Computed values

| Crystal | Space group | System | Functional | Remark | Result | experiment |
|---|---|---|---|---|---|---|
| Mg₄Te₃S | Pmn2₁ | Tb incorporated on the Mg sublattice (Tb_Mg), Wyckoff site 4b, x = 0.23, y = 0.68, z = 0.0 | r²SCAN+rVV10 with HSE06 band edges | further charges may be stable | spectral width of the emission at T = 300 K (h⁺ capture, initial q = 0) 0.30 eV | - |
| CsNaTe | P4/nmm | N incorporated on the Te sublattice (N_Te) | r²SCAN+rVV10 with HSE06 band edges | - | ε(+2/+1) − Ev 0.52 eV; Ec − ε(+2/+1) 2.37 eV; ε(+1/0) − Ev 1.02 eV; Ec − ε(+1/0) 1.87 eV; ε(0/−1) − Ev 2.40 eV; Ec − ε(0/−1) 0.50 eV | - |
| AcScGeO₅ | C2/c | - | DFT (r2SCAN) | - | E_above_hull 14 meV/atom; E_coh per atom 6.33 eV/atom; calculated density 6.28 g/cm3; energy of formation including the spin-orbit interaction -3.125 eV/atom | - |
| PbTiSiO₅ | C2/c | - | DFT (r2SCAN) | - | hole mass along the b-axis 0.65 m_0; effective mass of holes at an angle of 10° to [101] 1.2 m_0; effective mass of holes at an angle of 6° to [101̄] 1.8 m_0 | - |
| epsilon-molybdenum trioxide | - | +1.5% axial strain in the [001] direction | HSE06+BSE | - | binding energy of the first direct exciton 1.156 eV; photon energy of the first optically allowed exciton resonance 2.985 eV; n at 589 nm including e–h interaction 2.443 | unstrained MoO3 (Pnma): refractive index 2.3 |
| CaSO4 | P6422 | electrons | HSE06 with spin–orbit coupling | - | maximum PF/τ at 300 K 3.3 ×10¹⁰ W/(m K² s); maximum PF/τ at 600 K 9.0 ×10¹⁰ W/(m K² s); maximum PF/τ at 900 K 16 ×10¹⁰ W/(m K² s) | - |
| Fe₄B₃ | Pnma | - | DFT (r2SCAN) | - | average atomic basin volume of iron from Bader analysis 9.2 Å3; average atomic basin volume of boron from Bader analysis 7.8 Å3 | - |
| BaGeSi₃O₉ | P6̄c2 | Pr incorporated on the Ba sublattice (Pr_Ba) | r²SCAN with HSE06 band edges | - | spectral width of the emission at T = 300 K (h⁺ capture, initial q = 0) 0.60 eV | - |
| La₂Pd₂SiAs | P6̄m2 | - | DFT (r2SCAN) | - | principal component of the electric field gradient at the arsenic site -9.23 ×10²¹ V/m²; As quadrupolar asymmetry parameter ηQ 0.00; magnitude of e²qQ/h at the As site 69.4 MHz; highest nuclear quadrupole resonance frequency of arsenic 34.7 MHz | - |
| CuPO3F·2H2O | P21/c | - | r²SCAN+rVV10 | - | modulus of rigidity 16.3 GPa; Young's modulus 42.3 GPa; ν 0.29; calculated density 2.74 g/cm3; bulk modulus of elasticity 33.6 GPa; universal elastic anisotropy (AU) 2.3 | - |
| NaMo₃O₈ | Amm2 | - | DFT (r2SCAN) | - | modulus of rigidity 90 GPa; Young's modulus 235 GPa | - |
| Ba₅SrS₆ | C2/m | - | r²SCAN+rVV10 | - | CBM effective mass 0.44 m_0 | - |
| CaCdPb | P6̄2m | - | HSE06 with spin–orbit coupling | - | intrinsic electrical conductivity divided by the relaxation time at 300 K 110 ×10¹⁸ per Ω m s; intrinsic electrical conductivity divided by the relaxation time at 600 K 100 ×10¹⁸ per Ω m s; intrinsic electrical conductivity divided by the relaxation time at 900 K 100 ×10¹⁸ per Ω m s | - |
| Ba4Sn11OsO16 | P1 | - | DFT (r2SCAN) | - | bulk elastic modulus 35 GPa | - |
| Ta₃Ir₄In₂Sb₃ (111) | P4̄3m | - | r²SCAN+rVV10 | may be polar | surface energy σ 1.9 J m⁻² | - |
| K2NiF4-type Sr₂CoO₄ | - | - | r²SCAN+U | - | principal component of the electric field gradient at the strontium site -2.70 ×10²¹ V/m²; Sr quadrupolar asymmetry parameter ηQ 0.00; magnitude of e²qQ/h at the Sr site 19.9 MHz; highest nuclear quadrupole resonance frequency of strontium 3.32 MHz; principal component of the electric field gradient at the cobalt site 14.8 ×10²¹ V/m²; Co quadrupolar asymmetry parameter ηQ 0.00 | - |
| Cs2CaBr4 | I4/mmm | - | r²SCAN+rVV10 | - | V/N 40 Å3/atom | - |
| K₀.₅Na₀.₅NbO₃/K₀.₅Ag₀.₅NbO₃ heterostructure, pseudomorphic on K₀.₅Ag₀.₅NbO₃(001) | - | - | a dielectric-dependent hybrid with spin–orbit coupling | - | barrier height for holes going from K₀.₅Na₀.₅NbO₃ to K₀.₅Ag₀.₅NbO₃ -0.230 eV; calculated Eg(K₀.₅Na₀.₅NbO₃) 3.007 eV; calculated Eg(K₀.₅Ag₀.₅NbO₃) 2.731 eV | - |
| KCuFeCl₅ | C2/c | - | r²SCAN+U+rVV10 | - | Cu magnetic moment 0.51 μB; Fe magnetic moment 3.59 μB | - |
| CaTiPt | P4/nmm | - | DFT (r2SCAN) | - | principal component of the electric field gradient at the calcium site -1.01 ×10²¹ V/m²; Ca quadrupolar asymmetry parameter ηQ 0.00; magnitude of e²qQ/h at the Ca site 0.996 MHz; highest nuclear quadrupole resonance frequency of calcium 0.213 MHz; principal component of the electric field gradient at the titanium site 2.04 ×10²¹ V/m²; Ti quadrupolar asymmetry parameter ηQ 0.00 | - |
| Rh₂FeGe | I4/mmm | - | hybrid DFT (HSE06) | - | calculated band-gap energy 0.0 eV | - |
| bixbyite yttrium oxide | - | diffusion of the Cl_O-V_O complex, q=+3 | DFT (r2SCAN) | this method missed its lab check | E_mig for diffusion in three dimensions 1.80 eV | - |
| Gd₃Ga₅O₁₂ garnet | - | - | B3LYP | - | calculated Eg^dir 5.32 eV | band gap 5.7 eV (garnet, 298 K) |
| Y₄BiSe₃ | Cmmm | - | r²SCAN+rVV10 | - | number of 4d electrons per yttrium atom in filled states 2.1; number of 6s electrons per bismuth atom in filled states 1.5; band center ε_6s − EF of occupied Bi states -11.61 eV; number of 6p electrons per bismuth atom in filled states 3.9; band center ε_6p − EF of occupied Bi states -2.90 eV; number of 4p electrons per selenium atom in filled states 4.6 | - |